Simulation summary

GGA-PBEsol gives MgCd3S2Se2 in Pm a harmonic average of the effective mass of holes over crystal directions of 0.309 m₀, a Voigt–Reuss–Hill shear modulus of 16.34 GPa, a Young's modulus E in the Hill approximation of 44.61 GPa, an isotropic Poisson ratio (VRH) of 0.365, a polycrystalline longitudinal sound velocity of 4.049 km s⁻¹ and a transverse sound velocity vt of the polycrystalline aggregate of 1.867 km s⁻¹.
r²SCAN predicts that Cd₆S₂SeTe₃ in P3m1 has a harmonic average of the effective mass of holes over crystal directions of 0.248 m₀.
WC gives Zn3In2Se6 in R3 (+2.25% uniaxial strain along [11-20]) a harmonic average of the effective mass of holes over crystal directions of 0.276 m₀.
rVV10 predicts that C₈H₈Br₄ in P2₁/c (pressure: 1.5 GPa) has a harmonic average of the effective mass of holes over crystal directions of 1.321 m₀.
GGA-PBEsol gives Al₅P₃Se₃ in Pmm2 a harmonic average of the effective mass of holes over crystal directions of 0.718 m₀, a Voigt–Reuss–Hill shear modulus of 30.36 GPa, a Young's modulus E in the Hill approximation of 77.31 GPa, an isotropic Poisson ratio (VRH) of 0.273 and a polycrystalline longitudinal sound velocity of 5.554 km s⁻¹.
r²SCAN gives Zn₇S₃SeTe₃ in R3m a harmonic average of the effective mass of holes over crystal directions of 0.311 m₀.
r²SCAN predicts that CdLi₂GeSe₃Te in Cm (remark: doubtful) has a harmonic average of the effective mass of holes over crystal directions of 0.871 m₀.
LAK gives CaBi2TiO6 in R3 a harmonic average of the effective mass of holes over crystal directions of 3.082 m₀.